Computed values

- CoGaAlO4 (P4122), at 300 K: r2SCAN+U wavenumber below which vibrational modes carry 50% of the heat current 74 cm-1, wavenumber below which vibrational modes carry 90% of the heat current 131 cm-1
- K2H6PbO6 (R-3), Se substituting for O, 1 in 24: PBEsol (remark: doubtful: the cell isn't fully relaxed) ΔE_sub 2.73 eV
- P6/mmm TaB₂(10-12) deposited on Cmcm YBO₃(100): r2SCAN+rVV10 with HSE06 band edges (remark: this method failed a lab check: a barrier's change between two metals on one substrate) n-type SBH 2.28 eV, p-type SBH 4.84 eV
- tetragonal B2 Mg2 Rh5 V1 (#127), (100) face, terminated by B over Rh: r²SCAN E_vac − EF 5.01 eV